Ca4Co3O10 (P21/c) was studied in r2SCAN meta-GGA, where its elongation of the equilibrium shape equals 1.1, its flatness of the equilibrium shape equals 1.14, its share of the equilibrium shape on its main form of face equals 30 %, its mean surface energy of the equilibrium shape equals 0.93 J/m², its formation energy of a 5 nm particle equals -2.067 eV per atom and its sphericity of the equilibrium shape equals 0.89.

Na2Ba4C12H7 (#156) was studied in r²SCAN+rVV10, where its elongation of the equilibrium shape equals 1, its flatness of the equilibrium shape equals 2.75, its share of the equilibrium shape on its main form of face equals 57 %, its mean surface energy of the equilibrium shape equals 0.89 J/m², its formation energy of a 5 nm particle equals -0.166 eV per atom and its sphericity of the equilibrium shape equals 0.78.

Within r2SCAN meta-GGA, La8Ge5S (#82) is found to have an elongation of the equilibrium shape of 1.01, a flatness of the equilibrium shape of 1, a mean surface energy of the equilibrium shape of 0.89 J/m², a formation energy of a 5 nm particle of -0.926 eV per atom and a sphericity of the equilibrium shape of 0.97.

Within r²SCAN+U, Tm2MnGe4O12 (#67) is found to have an elongation of the equilibrium shape of 1.03, a flatness of the equilibrium shape of 1.091, a share of the equilibrium shape on its main form of face of 33 %, a mean surface energy of the equilibrium shape of 1.22 J/m², a formation energy of a 5 nm particle of -2.438 eV per atom and a sphericity of the equilibrium shape of 0.94.

Within r²SCAN+rVV10, Th13O14Te12 (P4/nmm) is found to have an elongation of the equilibrium shape of 1, a share of the equilibrium shape on its main form of face of 70 % and a mean surface energy of the equilibrium shape of 0.55 J/m².

Within r2SCAN meta-GGA, Fe3Ge (Pm-3m) is found to have an elongation of the equilibrium shape of 1, a flatness of the equilibrium shape of 1, a share of the equilibrium shape on its main form of face of 44 %, a mean surface energy of the equilibrium shape of 1.911 J/m², a formation energy of a 5 nm particle of 0.109 eV per atom and a sphericity of the equilibrium shape of 0.95.

Within r2SCAN meta-GGA, CaY4Zn5 (P4/mmm) is found to have an elongation of the equilibrium shape of 1, a flatness of the equilibrium shape of 1.08, a mean surface energy of the equilibrium shape of 1.097 J/m², a formation energy of a 5 nm particle of -0.158 eV per atom and a sphericity of the equilibrium shape of 0.94.

Ti2Co3Sn2 (#160) was studied in r2SCAN meta-GGA, where its elongation of the equilibrium shape equals 1, its flatness of the equilibrium shape equals 1.061, its share of the equilibrium shape on its main form of face equals 31 %, its mean surface energy of the equilibrium shape equals 1.86 J/m², its formation energy of a 5 nm particle equals -0.126 eV per atom and its sphericity of the equilibrium shape equals 0.95.